Simulation summary

Bi5CuMo4O20 (C2/c) by r2SCAN → unit cell volume 1805 Å³, number of atoms in the cell 120
Ti₂Cu₃Ag (P6̄m2) by PET-OMAD-S (machine-learned potential) → unit cell volume 82.32 Å³, number of atoms in the cell 6
CrVOI₂ (P4₂/mmc) by r2SCAN → unit cell volume (Z = 2) 248.0 Å³, volume per atom 24.80 Å³
ordered Zn₀.₇₅Hg₀.₂₅Se (Cm) by Stillinger-Weber (force field) → unit cell volume 384.0 Å³, number of atoms in the cell 16
Cs₂Cu₃SnF₁₂ (P2₁/c) by r2SCAN+U → unit cell volume (36 atoms) 588.6 Å³, volume per atom 16.35 Å³
Mg₂SnTe₃ (P6₃/mmc) by r2SCAN+rVV10 → unit cell volume 339.5 Å³, number of atoms in the cell 12
KZnAs (P4/nmm) by PET-MAD-S 1.6 (machine-learned potential) → unit cell volume 145.7 Å³, number of formula units Z 2, volume per atom 24.28 Å³
Y3Rh2Cu (P-3m1) by r2SCAN → unit cell volume 242.4 Å³, number of formula units Z 2